DFT results

Ga5P3Te3 [#25] was studied in r2SCAN+rVV10, where its reflectance (450 nm) equals 40 %, its reflectance (550 nm) equals 37 %, its reflectance (633 nm) equals 35 % and its reflectance (650 nm) equals 35 %.

Ba2SrB18 [#123] was studied in r²SCAN, where its reflectance (450 nm) equals 31 %, its reflectance (550 nm) equals 32 %, its reflectance (633 nm) equals 31 % and its reflectance (650 nm) equals 31 %.

CaIrSiN [P4/nmm] was studied in r²SCAN, where its reflectance (450 nm) equals 24 %, its reflectance (550 nm) equals 39 %, its reflectance (633 nm) equals 44 % and its reflectance (650 nm) equals 45 %.

Within r²SCAN, RhPdPtSn [#47] is found to have a reflectance (450 nm) of 57 %, a reflectance (550 nm) of 60 %, a reflectance (633 nm) of 62 % and a reflectance (650 nm) of 62 %.

Ca3AgZn8 [#160] was studied in r²SCAN, where its reflectance (450 nm) equals 70 %, its reflectance (550 nm) equals 68 %, its reflectance (633 nm) equals 71 % and its reflectance (650 nm) equals 72 %.

Nd3Cu4Sn4 [#71] was studied in r²SCAN, where its reflectance (450 nm) equals 49 %, its reflectance (550 nm) equals 48 %, its reflectance (633 nm) equals 47 % and its reflectance (650 nm) equals 47 %.

SrAu4In6 [#121] was studied in r²SCAN, where its reflectance (450 nm) equals 69 %, its reflectance (550 nm) equals 73 %, its reflectance (633 nm) equals 73 % and its reflectance (650 nm) equals 73 %.

CaAu2ZnGa [#119] was studied in r²SCAN, where its reflectance (450 nm) equals 70 %, its reflectance (550 nm) equals 74 %, its reflectance (633 nm) equals 77 % and its reflectance (650 nm) equals 76 %.

Sr2NiRh3Sb4 [P-4m2] was studied in r²SCAN, where its reflectance (450 nm) equals 36 %, its reflectance (550 nm) equals 46 %, its reflectance (633 nm) equals 50 % and its reflectance (650 nm) equals 52 %.

Ta2VIr [#225] was studied in r²SCAN, where its reflectance (450 nm) equals 62 %, its reflectance (550 nm) equals 63 %, its reflectance (633 nm) equals 66 % and its reflectance (650 nm) equals 66 %.

Ti4ZnC3 [#194] was studied in r²SCAN, where its reflectance (450 nm) equals 47 %, its reflectance (550 nm) equals 44 %, its reflectance (633 nm) equals 42 % and its reflectance (650 nm) equals 41 %.

Within r²SCAN, Ag2Ta3TeS6 [Amm2] is found to have a reflectance (450 nm) of 37 %, a reflectance (550 nm) of 33 %, a reflectance (633 nm) of 35 % and a reflectance (650 nm) of 36 %.

Am [Fm-3m] was studied in r²SCAN, where its reflectance (450 nm) equals 56 %, its reflectance (550 nm) equals 56 %, its reflectance (633 nm) equals 55 % and its reflectance (650 nm) equals 55 %.

SrNb4O6 [#123] was studied in r²SCAN, where its reflectance (450 nm) equals 32 %, its reflectance (550 nm) equals 41 %, its reflectance (633 nm) equals 43 % and its reflectance (650 nm) equals 42 %.

Within r²SCAN, ZrNbNi [#11] is found to have a reflectance (450 nm) of 56 %, a reflectance (550 nm) of 60 %, a reflectance (633 nm) of 63 % and a reflectance (650 nm) of 63 %.

La3Ga2Al [#123] was studied in r²SCAN, where its reflectance (450 nm) equals 63 %, its reflectance (550 nm) equals 62 %, its reflectance (633 nm) equals 57 % and its reflectance (650 nm) equals 59 %.